First-principles data

Compound & Space group & Case & experiment & Theory & Remark & Result \\
\hline
orthorhombic Sr5In2Bi6 & No. 55 & - & - & r2SCAN+rVV10 & - & principal component of the electric field gradient at the indium site 7.19 ×10²¹ V/m²; EFG asymmetry (In) 0.30; magnitude of the In quadrupole coupling constant 134 MHz; highest NQR transition frequency for In 22.2 MHz \\
TmNi3Zn9 & C2/m & (001) surface, no spin & - & r2SCAN meta-GGA & - & surface formation energy 1.32 J m⁻² \\
AlGaTe2 & Cm & -3% biaxial strain in the (001) plane & - & SevenNet-l3i5+D3(BJ) (machine-learned potential) & - & E_strained − E_unstrained 13.70 meV atom⁻¹; half-trace of the in-plane stress tensor (compression negative) -2.366 GPa \\
rhombohedral ordered Ta0.8Nb0.2 & No. 166 & - & - & HSE06 hybrid DFT & - & atomic volume 18.0 Å^3/atom \\
WPt5 & Cmmm & - & - & r2SCAN meta-GGA & - & bulk modulus B 276 GPa \\
tetragonal La2Rh3AgSn4 & No. 115 & - & - & r2SCAN meta-GGA & - & electronic density of states at the Fermi level N(EF) 0.67 per eV per atom \\
cubic BiCuF6 & No. 225 & - & - & r2SCAN meta-GGA & - & formation energy -2.09 eV per atom \\
monoclinic ordered V3As0.2P12.8 & No. 5 & - & - & r2SCAN meta-GGA & the magnetic order is undecided & largest site-resolved magnetic moment 1.70 μB; magnetisation μ0M 0.02 T; unsigned degree of spin polarisation at EF 27 % \\
orthorhombic potassium niobium oxide & - & (001)-plane biaxial strain: +2.4% & unstrained KNbO3 (Amm2): electronic permittivity 4.69, refractive index 2.2 (single crystal, at 633 nm) & r2SCAN meta-GGA & - & softest optical mode frequency at q = 0 (negative if unstable) -228.7 cm-1; direction-averaged optical dielectric constant 4.894; directionally averaged long-wavelength refractive index 2.212 \\
monoclinic ScSb3Ga4O12 & No. 3 & - & - & GGA-PBEsol & - & atomic volume 12.9 Å^3/atom \\
rhombohedral Y2ZnTiO6 & No. 146 & temperature: 300 K & - & r2SCAN meta-GGA & - & 50% quantile of the κL-weighted phonon frequency distribution for a 100 nm grain size 77 cm-1; 90% quantile of the κL-weighted phonon frequency distribution for a 100 nm grain size 181 cm-1 \\
tetragonal BaSc2O4 & No. 141 & lutetium at the scandium position, on 1 of 8 sublattice sites & - & r2SCAN meta-GGA & - & substitutional energy -0.10 eV \\
monoclinic Cs2Ce2SnSe6 & No. 12 & - & - & r2SCAN+rVV10 shifted to the HSE06 gap & - & calculated absorption onset relative to the band gap 0.16 eV; E_onset (direct absorption, α = 10/μm) 1.74 eV; α_dir(589 nm) 0.13 per μm; ideal solar cell efficiency for a 0.5 μm thick absorber with direct absorption only 24.8 % \\
tetragonal Ga2GeS & No. 122 & ruthenium at the gallium position & - & the study of a defect in HSE06 (with r2SCAN's lattice and size correction) & - & HSE06 donor ionization energy 1.09 eV; HSE06 acceptor ionisation energy of the defect, measured from the top of the valence band 0.97 eV; HSE06 energy separation between the deepest defect level and the nearest band edge 0.59 eV \\
amorphous In42Sn40W18 oxide & - & - & - & r2SCAN+rVV10 & a learned potential made the glass & harmonic specific heat at 100 K 0.156 J/g·K; harmonic specific heat at 150 K 0.226 J/g·K; harmonic specific heat at 200 K 0.280 J/g·K; harmonic specific heat at 250 K 0.320 J/g·K; harmonic specific heat at 300 K 0.350 J/g·K; harmonic specific heat at 400 K 0.389 J/g·K \\
hexagonal TaNbInC & No. 187 & - & - & r2SCAN meta-GGA & - & intraband plasma frequency 4.31 eV; square root of the mean-square Fermi velocity 5.26 ×10⁵ m/s; bulk resistivity × electron mean free path 15.1 ×10⁻¹⁶ Ω m²; minimum plasma frequency 2.99 eV; ωp,max 4.84 eV; ρλ along the most favorable axis 12.5 ×10⁻¹⁶ Ω m² \\